First-principles data

Q: What does linear response in r2SCAN give for La3Cu9Zn2 (#71)?
A: The electron-phonon coupling λ is 0.54.

Task: estimate the linear response in r2SCAN result for Ti2Ga3Al (Cmmm).
Answer: electron-phonon coupling λ 0.23